DFT results

Q: What does r2SCAN+rVV10 give for C₁₀H₂Ag₄O₈ (P2₁/c)?
A: The 2p-projected electron count per O site in the occupied bands is 4.7 and the centre of gravity of the occupied O 2p states with respect to the top of the valence band is -4.27 eV.

Q: What does r2SCAN+rVV10 give for the (213) surface of NaCd3 (Fm-3m)?
A: The surface formation energy is 0.64 J m-2.

Task: estimate the PBEsol result for Na2MnSiSe4 (P-4) (+0.5% biaxial strain in the (100) plane).
Answer: magnetic moment 0.00 Bohr magnetons per atom

Q: What does r2SCAN+rVV10 give for AgSnAsSe₃ (P2₁/m)?
A: The shear elastic modulus is 18.2 GPa, the E-modulus is 45.9 GPa, the negative ratio of transverse to axial strain is 0.26, the mass per unit volume is 6.19 g/cm³, the B is 24.6 GPa and the AU is 3.1.

Q: What does r2SCAN with HSE06 band edges give for Ba_K in KZn₄P₃ (R3̄m) (remark: further charges may be stable)?
A: The (+/0) defect level above the top of the valence band is 1.19 eV and the (+/0) defect level below the bottom of the conduction band is 0.01 eV.

Q: What does r2SCAN give for Ta₇B₄C₄ (Immm)?
A: The Ta 5d partial density of states at the Fermi level per eV per Ta atom is 0.29, the B 2p partial density of states at the Fermi level per eV per B atom is 0.057 and the C 2p partial density of states at the Fermi level per eV per C atom is 0.060.

Task: estimate the r2SCAN+rVV10 result for Pnma Ni2Si(100) on P42/mmc PtS(101).
Answer: shortest film–substrate distance 2.19 Å and interfacial dipole -0.43 eV

Q: What does r2SCAN give for LaYIr₄ (F4̄3m)?
A: The average volume per atom is 18.5 Å^3/atom.

Task: estimate the r2SCAN result for Zr6CoNi (Amm2).
Answer: reflectivity at 450 nm 56 %, reflectivity at 550 nm 60 %, reflectivity at 633 nm 60 % and reflectivity at 650 nm 60 %

Task: estimate the r2SCAN+rVV10 result for Rb3UNp2Se6 (C2/m).
Answer: energy above the convex hull 0.0 meV atom⁻¹, cohesive energy (E_coh) 4.62 eV per atom, mass per unit volume 6.24 g/cm³ and formation energy E_f calculated with spin–orbit coupling (SOC) -1.665 eV per atom

Q: What does r2SCAN+D3(BJ)-ATM give for Ba₃SrGe₂Se₈ (Pm) (remark: doubtful: it includes the strain energy of another functional's geometry)?
A: The enthalpy of formation is -1.59 eV per atom.

Task: estimate the r2SCAN+rVV10 result for CaSn3Se4 (Cmmm).
Answer: Ca 3d partial density of states at the Fermi level per eV per Ca atom 0.001, Sn 5s partial density of states at the Fermi level per eV per Sn atom 0.001, Sn 5p partial density of states at the Fermi level per eV per Sn atom 0.006 and Se 4p partial density of states at the Fermi level per eV per Se atom 0.001